Simulation summary

Li3SbTe8 in I4/mmm by r2SCAN+rVV10 => minimum principal-axis plasma energy ħω_p,min 4.99 eV, flat-surface solar absorptance 22 %, −ε_1/ε_2 at 633 nm 1.76, reflectivity at 633 nm 80 %, visible light transmission (VLT) at 10 nm film thickness 41 %, absolute reflectance anisotropy between polarizations at 633 nm 4 points
BeTaB in P-6m2, wavelength: 633, thickness: 10 by PBEsol => minimum principal-axis plasma energy ħω_p,min 1.88 eV, reflectivity at 633 nm 51 %, −ε_1/ε_2 at 633 nm 0.00, CIE 1976 lightness (L*) 76, a* 0.00, b* color value (+ yellow, − blue) 1
Au4Cs in Fmmm by r²SCAN => minimum principal-axis plasma energy ħω_p,min 1.54 eV, flat-surface solar absorptance 43 %, −ε_1/ε_2 at 555 nm 1.09, reflectivity at 555 nm 51 %, absolute reflectance anisotropy between polarizations at 555 nm 59 points
NiNaGe in P4/nmm, wavelength: 633, thickness: 10 by r²SCAN => minimum principal-axis plasma energy ħω_p,min 0.76 eV, reflectivity at 633 nm 57 %, −ε_1/ε_2 at 633 nm 0.52, CIE 1976 lightness (L*) 74, a* 6, b* color value (+ yellow, − blue) 16
SrLiPo3 in C2221 by r2SCAN+rVV10 => minimum principal-axis plasma energy ħω_p,min 0.62 eV, flat-surface solar absorptance 37 %, −ε_1/ε_2 at 555 nm 4.02, reflectivity at 555 nm 68 %, visible light transmission (VLT) at 10 nm film thickness 88 %, absolute reflectance anisotropy between polarizations at 555 nm 76 points
Li2Sb in Cmcm by r2SCAN+rVV10 => minimum principal-axis plasma energy ħω_p,min 0.40 eV, flat-surface solar absorptance 55 %, −ε_1/ε_2 at 633 nm 0.00, reflectivity at 633 nm 49 %
CuSrSi in P63/mmc by r²SCAN => minimum principal-axis plasma energy ħω_p,min 1.00 eV, flat-surface solar absorptance 39 %, −ε_1/ε_2 at 555 nm 0.42, reflectivity at 555 nm 67 %, absolute reflectance anisotropy between polarizations at 555 nm 39 points
Sr2Zn3 in Cmcm, wavelength: 555, thickness: 10 by PBEsol => minimum principal-axis plasma energy ħω_p,min 3.43 eV, second-largest principal plasma energy ħω_p as a fraction of the largest 0.88, reflectivity at 555 nm 69 %, −ε_1/ε_2 at 555 nm 1.44, CIE 1976 lightness (L*) 87, a* -2